DFT results

## monoclinic MnUF6·3H2O (space group C2/c)
r2SCAN+U shifted to the HSE06 gap results
refractive index at long wavelengths: 1.54
electronic permittivity: 2.36
refractive index at 589 nm: 1.55
birefringence at long wavelengths: 0.038
birefringence at 589 nm: 0.042
Abbe number: 51

## hexagonal Sc2IrAl3 (space group P63/mmc)
r2SCAN results
nearest neighbours (Ir–Al): 2.60 Å
nearest neighbours (Sc–Al): 3.01 Å

## rhombohedral Sc2MgPd4Sn (space group R-3m)
r2SCAN results
states at Fermi level with spin-orbit coupling: 0.37 per eV per atom

## hexagonal CaCrGe3 (space group P63/mmc)
r2SCAN results
bulk modulus: 71 GPa